GaS (space group P-6m2), N on S's site, site 2i at 2/3 1/3 0.15 by r2SCAN+rVV10 with HSE06 band edges -> zero-phonon line (ZPL) for electron capture at q = 0 1.82 eV, lattice reorganization energy λ (e⁻ capture, initial q = 0) 0.24 eV, ⟨ħω⟩ (e⁻ capture, initial q = 0) 33 meV, lower bound on the HR factor for electron capture at charge 0 7.3, classical electron capture barrier ΔE_b (initial charge 0) 2.60 eV, E_em (radiative e⁻ capture, initial charge 0) 1.58 eV
terbium chromate(V) (TbCrO4) (space group I4_1/amd), (1 0 0) surface, O termination above TbCrO2 by DFT-r2SCAN (remark: 4f moments left out) -> local magnetic moment of the topmost Cr atoms 0.64 μB
In4Se3S2 (space group C2/m) by r2SCANh -> ΔE_f -0.64 eV atom⁻¹
MgTlSb (space group P4/nmm) by DFT-PBEsol -> lowest q = 0 optical phonon frequency ν_opt (minus sign if imaginary) 38.92 cm^-1
LiW2O6 (space group P42/mnm) by DFT-r2SCAN -> ΔE_f -2.29 eV atom⁻¹
Sr2ZnO3 (space group Pnma), O(i), Δμ at the growth limit of lowest defect ΔH_f by r2SCAN with HSE06 band edges (remark: further charges may be stable) -> formation energy E_f of the defect with charge +1 for a Fermi level at the top of the valence band 1.24 eV, formation energy E_f of the defect with charge 0 for a Fermi level at the top of the valence band 1.90 eV, formation energy E_f of the defect with charge -1 for a Fermi level at the top of the valence band 4.74 eV, formation energy E_f of the defect with charge -2 for a Fermi level at the top of the valence band 7.42 eV
Sn4BiSb5 (space group I4/mmm) by r2SCAN+rVV10 -> energy width ΔE of the hyperbolic window 0.00 eV, average interband ε₂ between 800 and 2500 nm 62
C5H13N3O4S (space group P-1) by r2SCAN+rVV10 -> hull distance 96 meV atom⁻¹, energy of cohesion 4.29 eV atom⁻¹, density 1.53 g cm⁻³
Zn4MoN4 (space group Pmn21) by DFT-r2SCAN -> ΔE_f -0.25 eV atom⁻¹
potassium lutetium sulfide (KLuS2) (space group R-3m), hole-type charge carriers by HSE06 + spin-orbit coupling -> maximum PF/τ at 300 K with a Seebeck coefficient of at least 100 μV/K in magnitude 6.9 ×10¹⁰ W/(m K² s)
RbMgCoCl5 (space group C2/c) by r2SCAN+U+rVV10 -> V_zz(Rb) 4.20 ×10²¹ V/m², (V_xx − V_yy)/V_zz at the Rb site 0.22, absolute value of the nuclear quadrupole coupling constant of rubidium 13.6 MHz, highest NQR transition frequency for Rb 6.83 MHz, V_zz(Mg) -1.59 ×10²¹ V/m², (V_xx − V_yy)/V_zz at the Mg site 0.65
SnSb2O6 (space group C2/c) by DFT-HSE06 -> theoretical E_g 0.60 eV